Computed values

4H-SiC, fluorine in an interstitial position adjacent to sulfur substituting for carbon (F_i–S_C); HSE06; binding energy (positive if they attract) (S_C(+2) + F_i(+1) → S_C–F_i(+3)) -0.52 eV; binding energy (positive if they attract) (S_C(+2) + F_i(-1) → S_C–F_i(+1)) 1.23 eV; binding energy (positive if they attract) (S_C(+1) + F_i(-1) → S_C–F_i(0)) 0.92 eV; binding energy (positive if they attract) (S_C(0) + F_i(-1) → S_C–F_i(-1)) 0.56 eV
baddeleyite-type HfO2, tungsten substituting for hafnium adjacent to strontium substituting for hafnium (W_Hf–Sr_Hf); HSE06; binding energy (positive if they attract) (Fermi level at mid-gap) 1.21 eV
wurtzite ZnO [P63mc], Si on Zn's site next to a vacancy of O; r2SCAN; binding energy (positive if they attract) (Si_Zn(+2) + v_O(0) → Si_Zn–v_O(+2)) -1.14 eV
zinc-blende ZnS, zinc vacancy adjacent to chlorine substituting for sulfur (V_Zn–Cl_S); HSE06 (remark: the host may rearrange around Cl_S–v_Zn(+1)); binding energy (positive if they attract) (Cl_S(+1) + v_Zn(0) → Cl_S–v_Zn(+1)) 0.82 eV
hexagonal La2O3 [P-3m1], Sr on La's site next to a vacancy of La; r2SCAN (remark: the host may rearrange around Sr_La–v_La(-2); the host may rearrange around v_La(-1)); binding energy (positive if they attract) (Sr_La(-1) + v_La(-1) → Sr_La–v_La(-2)) 0.17 eV
diamond (C), substitutional silicon adjacent to substitutional boron (Si_C–B_C); HSE06; binding energy (positive if they attract) (Fermi level at the valence band's top) 0.65 eV; binding energy (positive if they attract) (Fermi level at mid-gap) -1.20 eV; binding energy (positive if they attract) (Fermi level at the conduction band's bottom) -1.20 eV; binding energy (positive if they attract) (between neutral defects) 0.30 eV
HfSiO4 [I41/amd], F on O's site next to P on Si's site; HSE06 (remark: the host may rearrange around F_O(-1)); binding energy (positive if they attract) (F_O(-1) + P_Si(+1) → F_O–P_Si(0)) 2.08 eV
HfZrO4 [Pc], La on Zr's site next to W on Hf's site, an ordered alloy; r2SCAN (remark: some electrons of La_Zr–W_Hf(-4) may be the host's own; some electrons of W_Hf(-3) may be the host's own); binding energy (positive if they attract) (La_Zr(-1) + W_Hf(-3) → La_Zr–W_Hf(-4)) -0.09 eV
alpha-quartz SiO2, tin substituting for silicon adjacent to sulfur substituting for oxygen (Sn_Si–S_O); HSE06; binding energy (positive if they attract) (Fermi level at mid-gap) 0.86 eV; binding energy (positive if they attract) (between neutral defects) 0.86 eV
monoclinic ZrO2 [P21/c], C on O's site next to Nb on Zr's site; PBE0; binding energy (positive if they attract) (C_O(+2) + Nb_Zr(+1) → C_O–Nb_Zr(+3)) 0.54 eV; binding energy (positive if they attract) (C_O(-2) + Nb_Zr(+1) → C_O–Nb_Zr(-1)) 1.38 eV; binding energy (positive if they attract) (C_O(-2) + Nb_Zr(0) → C_O–Nb_Zr(-2)) 0.36 eV
CuAu-I ordered InGaAs2 [P-4m2], Be on Ga's site next to Te on As's site, an ordered alloy; r2SCAN; binding energy (positive if they attract) (Be_Ga(-1) + Te_As(+1) → Be_Ga–Te_As(0)) 0.42 eV
bixbyite In2O3, hafnium substituting for indium adjacent to carbon substituting for oxygen (Hf_In–C_O); HSE06 (remark: the host may rearrange around C_O–Hf_In(+5); C_O–Hf_In(+5) may not be converged; C_O(+6) may not be converged); binding energy (positive if they attract) (Fermi level at mid-gap) -1.79 eV
rutile TiO2, fluorine substituting for oxygen adjacent to aluminum substituting for titanium (F_O–Al_Ti); HSE06 (remark: sensitive to the host's soft mode); binding energy (positive if they attract) (Fermi level at the host's own trapped hole's level) 0.00 eV; binding energy (positive if they attract) (Fermi level at mid-gap) 0.13 eV; binding energy (positive if they attract) (Fermi level at the host's own trapped electron's level) 0.09 eV; binding energy (positive if they attract) (between neutral defects) 2.92 eV
cubic Sc2O3 [Ia-3, No. 206], hydrogen in an interstitial position adjacent to an oxygen vacancy (H_i–V_O); r2SCAN (remark: the atom fills the vacancy); binding energy (positive if they attract) (v_O(+2) + H_i(-1) → v_O–H_i(+1)) 2.83 eV; binding energy (positive if they attract) (v_O(+1) + H_i(-1) → v_O–H_i(0)) 1.25 eV
w-AlN, calcium substituting for aluminum adjacent to carbon substituting for nitrogen (Ca_Al–C_N); PBE0 (remark: C_N–Ca_Al(+4) may not be converged); binding energy (positive if they attract) (C_N(+3) + Ca_Al(+1) → C_N–Ca_Al(+4)) 3.40 eV
zinc-blende BAs, hydrogen in an interstitial position adjacent to silicon substituting for arsenic (H_i–Si_As); r2SCAN; binding energy (positive if they attract) (Si_As(-1) + H_i(+1) → Si_As–H_i(0)) 1.59 eV; binding energy (positive if they attract) (Si_As(-1) + H_i(-1) → Si_As–H_i(-2)) -0.33 eV
CaF2 [Fm-3m, No. 225], calcium vacancy adjacent to yttrium substituting for calcium (V_Ca–Y_Ca); HSE06; binding energy (positive if they attract) (Fermi level at mid-gap) 1.05 eV
alpha-quartz GeO2, hydrogen in an interstitial position adjacent to hydrogen in an interstitial position (H_i–H_i); r2SCAN; binding energy (positive if they attract) (H_i(+1) + H_i(+1) → H_i–H_i(+2)) -0.60 eV
2H-MoS2 [P63/mmc], F on S's site next to Se on S's site; r2SCAN; binding energy (positive if they attract) (F_S(+1) + Se_S(0) → F_S–Se_S(+1)) 0.01 eV
cubic ZnTe, hydrogen in an interstitial position adjacent to phosphorus substituting for tellurium (H_i–P_Te); HSE06; binding energy (positive if they attract) (P_Te(-1) + H_i(+1) → P_Te–H_i(0)) 1.32 eV; binding energy (positive if they attract) (P_Te(-1) + H_i(-1) → P_Te–H_i(-2)) -0.28 eV
rutile SnO2 [P42/mnm], Ga on Sn's site next to Zn on Sn's site; PBE0; binding energy (positive if they attract) (Ga_Sn(-1) + Zn_Sn(-1) → Ga_Sn–Zn_Sn(-2)) 0.14 eV; binding energy (positive if they attract) (Ga_Sn(-1) + Zn_Sn(-2) → Ga_Sn–Zn_Sn(-3)) -0.72 eV
rhombohedral perovskite LaAlO3, calcium substituting for lanthanum adjacent to calcium substituting for lanthanum (Ca_La–Ca_La); PBE0; binding energy (positive if they attract) (Ca_La(-1) + Ca_La(-1) → Ca_La–Ca_La(-2)) -0.16 eV
cubic InP [F-43m, No. 216], selenium substituting for phosphorus adjacent to selenium substituting for phosphorus (Se_P–Se_P); r2SCAN; binding energy (positive if they attract) (Se_P(+1) + Se_P(+1) → Se_P–Se_P(+2)) -0.28 eV
tungstenite (WS2) [P6_3/mmc, No. 194], tungsten vacancy adjacent to niobium substituting for tungsten (V_W–Nb_W); HSE06 (remark: Nb_W–v_W(-3) may not be converged; v_W(-3) may not be converged); binding energy (positive if they attract) (Fermi level at the conduction band's bottom) -0.75 eV
β-Si3N4, antisite silicon on the nitrogen sublattice adjacent to boron substituting for silicon (Si_N–B_Si); PBE0 (remark: B_Si–Si_N(-2) can rearrange into a lower defect; B_Si–Si_N can rearrange into a lower defect); binding energy (positive if they attract) (B_Si(-1) + Si_N(-1) → B_Si–Si_N(-2)) 0.21 eV
sapphire (Al2O3), hafnium substituting for aluminum adjacent to carbon substituting for aluminum (Hf_Al–C_Al); HSE06 (remark: C_Al–Hf_Al(-2) has rearranged away from the named sites; the host may rearrange around C_Al(-3)); binding energy (positive if they attract) (C_Al(-3) + Hf_Al(+1) → C_Al–Hf_Al(-2)) 2.42 eV
β-Ga2O3, zirconium substituting for gallium adjacent to chlorine substituting for oxygen (Zr_Ga–Cl_O); PBE0; binding energy (positive if they attract) (Cl_O(+1) + Zr_Ga(+1) → Cl_O–Zr_Ga(+2)) -0.81 eV
c-BN, hydrogen in an interstitial position adjacent to a nitrogen vacancy (H_i–V_N); HSE06 (remark: v_N–H_i can rearrange into a lower defect; v_N can rearrange into a lower defect); binding energy (positive if they attract) (v_N(+1) + H_i(0) → v_N–H_i(+1)) 4.05 eV; binding energy (positive if they attract) (v_N(+1) + H_i(-1) → v_N–H_i(0)) 4.63 eV
cubic CdTe, hydrogen in an interstitial position adjacent to phosphorus substituting for tellurium (H_i–P_Te); HSE06 (remark: the host may rearrange around P_Te(+1)); binding energy (positive if they attract) (Fermi level at the valence band's top) 1.05 eV
C-type Y2O3, oxygen vacancy adjacent to nitrogen substituting for oxygen (V_O–N_O); PBE0 (remark: N_O–v_O(+5) may not be converged); binding energy (positive if they attract) (N_O(+3) + v_O(+2) → N_O–v_O(+5)) -1.27 eV
InGaZnO4 [P2/m], Al on Ga's site next to interstitial H, an ordered alloy; PBE0; binding energy (positive if they attract) (Al_Ga(0) + H_i(+1) → Al_Ga–H_i(+1)) 0.03 eV
ZrSiO4 [I41/amd], F on O's site next to N on O's site; HSE06 (remark: F_O–N_O(+5) may not be converged; the host may rearrange around F_O–N_O(+5); the host may rearrange around N_O(+4)); binding energy (positive if they attract) (F_O(+1) + N_O(+4) → F_O–N_O(+5)) -0.74 eV